{"formula": "GaSc4PS2", "sg": "P2/m", "xc": "r2SCAN meta-GGA", "mean distance from the Sc site to its 6 nearest neighbours [Å]": 2.662}